Calculated properties

At the PBEsol+DMFT level, Mn8N [Fm-3m, No. 225] shows an electronic heat capacity coefficient γ of 33.705 mJ/(mol K²). According to PBEsol+DMFT, Zr3VO [Cmcm, No. 63] has an electronic heat capacity coefficient γ of 30.260 mJ/(mol K²). At the PBEsol+DMFT level, Ta3Cr [Fm-3m] shows an electronic heat capacity coefficient γ of 13.036 mJ/(mol K²). According to PBEsol+DMFT, ZrTi [P-3m1] (4 + 4 superlattice) has an electronic heat capacity coefficient γ of 5.052 mJ/(mol K²). According to PBEsol+DMFT, NbMoW2Ru4Co8 [I4mm, No. 107] (at 2.5 GPa) has an electronic heat capacity coefficient γ of 36.40 mJ/(mol K²). According to PBEsol+DMFT, Pb2NbO4 [I4/mmm] has an electronic heat capacity coefficient γ of 9.044 mJ/(mol K²). At the PBEsol+DMFT level, the (001) surface of nickel monogermanide (NiGe) [P4/nmm, No. 129] (4.8 Å film) shows an electronic heat capacity coefficient γ of 1.422 mJ/(mol K²). According to PBEsol+DMFT, SrPdP [I4_1md, No. 109] (-1.5% uniaxial strain along [100]) has an electronic heat capacity coefficient γ of 2.880 mJ/(mol K²).